HgScAu2Si2 (P-6m2) by PET-OMAD-S (machine-learned potential) => cell volume 106.9 Å³, number of formula units Z 1, volume per atom 17.82 Å³
monoclinic WTaS5 (#15) by DFT-PBEsol => cell volume (Z = 4) 588.4 Å³
Zr2CuSn (P4/mmm) by DFT-PBEsol => cell volume (Z = 1) 76.13 Å³
tetragonal InZnLu6C2 (#123) by DFT-PBEsol => cell volume (Z = 1) 208.1 Å³
tetragonal SnGaHg2 (#122) by r2SCAN+rVV10 => cell volume (16 atoms) 379.5 Å³
tetragonal TiOF (#123) by DFT (r2SCAN) => cell volume (Z = 1) 32.07 Å³, volume per atom 10.69 Å³
CuHfF2 (P-4) by DFT (r2SCAN) => cell volume 1061 Å³, number of atoms in the cell 80, volume per atom 13.26 Å³
CsNi2P2 (I4/mmm) by r2SCAN+rVV10 => cell volume (10 atoms) 204.9 Å³